DFT results

Within r2SCAN, Co5Ir (Pmmn) is found to have a resistivity × MFP, worst axis of 8.88 ×10⁻¹⁶ Ω m² and a transport spin polarization Pt of 15 %.

La2MgIr3Sn4 (P-4m2) was studied in r2SCAN, where its resistivity × MFP, worst axis equals 55.1 ×10⁻¹⁶ Ω m².

Within r2SCAN, MgAg4Zn5 (P4/mmm) is found to have a resistivity × MFP, worst axis of 11.4 ×10⁻¹⁶ Ω m².

Within r2SCAN, CrCoIr2 (Cmcm) is found to have a resistivity × MFP, worst axis of 12.1 ×10⁻¹⁶ Ω m² and a transport spin polarization Pt of -27 %.

Within r2SCAN, RhTiZrHf (Imm2) is found to have a resistivity × MFP, worst axis of 31.7 ×10⁻¹⁶ Ω m².

Within r2SCAN, Th2PbC (R-3m) is found to have a resistivity × MFP, worst axis of 44.2 ×10⁻¹⁶ Ω m².

YPdIn3 (Pnma) was studied in r2SCAN, where its resistivity × MFP, worst axis equals 45.7 ×10⁻¹⁶ Ω m².

Within r2SCAN, La3CoGe (P21/m) is found to have a resistivity × MFP, worst axis of 34.3 ×10⁻¹⁶ Ω m².

Zn11RuZr (C2/m) was studied in r2SCAN, where its resistivity × MFP, worst axis equals 20.4 ×10⁻¹⁶ Ω m².

Within r2SCAN, AuPd14Ge (Amm2) is found to have a resistivity × MFP, worst axis of 17.6 ×10⁻¹⁶ Ω m² and a transport spin polarization Pt of 4 %.

Within r2SCAN, Co3RhGa4 (Pmmm) is found to have a resistivity × MFP, worst axis of 20.8 ×10⁻¹⁶ Ω m².

Within r2SCAN, Sc5AsP4 (I4/m) is found to have a resistivity × MFP, worst axis of 51.0 ×10⁻¹⁶ Ω m².